Simulation summary

jadeite (NaAlSi2O6) by r2SCAN+rVV10 -> formation energy per atom -3.06 eV atom⁻¹ [measured: formation enthalpy = -3027.8 kJ/mol, or -3.1381 eV/atom (jadeite, 298.15 K)]
InAlF4 in C2/c, electrons by r2SCAN + spin-orbit coupling -> (S²σ/τ)_max at T = 300 K 19 ×10¹⁰ W/(m K² s), (S²σ/τ)_max at T = 600 K 36 ×10¹⁰ W/(m K² s), (S²σ/τ)_max at T = 900 K 56 ×10¹⁰ W/(m K² s)